compound; symmetry; theory; result
Zr₄Cu₃As₈; P4̄m2, #115; r2SCAN; "unit cell volume 265.5 Å³; number of formula units Z 1"
BaLaTe₂; R3̄m, #166; r²SCAN+rVV10; "unit cell volume (hexagonal axes, 12 atoms) 452.2 Å³; volume per atom 37.68 Å³"
Mg₂Zn₃Al; R3̄m, #166; r²SCAN+D3(BJ); "unit cell volume (hexagonal axes) 293.1 Å³; number of formula units Z 3; volume per atom 16.28 Å³"
Sc₃Cu₂Al; P4/mmm, #123; r2SCAN; unit cell volume (6 atoms) 106.6 Å³
Mg₂HfV; P4/nmm, #129; r2SCAN; unit cell volume (48 atoms) 965.8 Å³
CuAl3; C2/m; RPBE; unit cell volume (8 atoms) 122.5 Å³
MoCu2; C2/c; MACE-MPA-0 (machine-learned potential); "unit cell volume 159.6 Å³; number of formula units Z 4"
Sn₂GeSi; P3m1, #156; PBE; "unit cell volume 115.2 Å³; number of formula units Z 1"
Hf₂Ge₃SiN₈; R3̄m, #166; SevenNet-l3i5 (machine-learned potential); "unit cell volume (hexagonal axes) 468.7 Å³; number of formula units Z 3"
Ce2BiO2; I4/mmm; PET-OMat-S (machine-learned potential); "unit cell volume 213.3 Å³; number of formula units Z 2"
SrSi2; R-3m; r2SCAN; "unit cell volume (hexagonal axes) 224.8 Å³; number of atoms in the cell 9"
Zn₂MoO₄(TeO₃); P2₁, #4; SCAN; "unit cell volume (Z = 2) 308.2 Å³; volume per atom 14.01 Å³"
CoPd; P6̄m2, #187; PBE; unit cell volume (2 atoms) 26.83 Å³
MgSbTe₃; R3m, #160; r2SCAN; "unit cell volume (hexagonal axes, 15 atoms) 455.7 Å³; volume per atom 30.38 Å³"
Ge₂ZrHfO₆; Pmm2, #25; LAK; "unit cell volume 142.4 Å³; number of formula units Z 1; volume per atom 14.24 Å³"
CdSc₂S₄ thiospinel; -; optB86b-vdW; "unit cell volume (56 atoms) 1238 Å³; volume per atom 22.10 Å³"
NiPt₄Cu; P3m1, #156; r2SCAN; "unit cell volume 84.84 Å³; number of atoms in the cell 6"
FeIrAl₂; Fm3̄m, #225; r2SCAN; "unit cell volume 203.4 Å³; number of atoms in the cell 16; volume per atom 12.71 Å³"
MnCo3PtNi3; P-4m2; vdW-DF-cx; "unit cell volume 89.97 Å³; number of formula units Z 1"
NaPdSi₂; Cmcm, #63; optB88-vdW; "unit cell volume 298.4 Å³; number of formula units Z 4"
CuMgSe₂; R3m, #160; r2SCAN; "unit cell volume (hexagonal axes) 278.1 Å³; number of formula units Z 3"
ordered ScSe₀.₅Te₀.₅; R3m, #160; HSE06; unit cell volume (hexagonal axes, 12 atoms) 273.8 Å³
Bi2RuTiO6; R-3m; MACE-MPA-0 (machine-learned potential); "unit cell volume (hexagonal axes) 394.2 Å³; number of formula units Z 3; volume per atom 13.14 Å³"
Ag₄AuSn; C2, #5; PET-MAD-S 1.6 (machine-learned potential); "unit cell volume 220.1 Å³; number of atoms in the cell 12"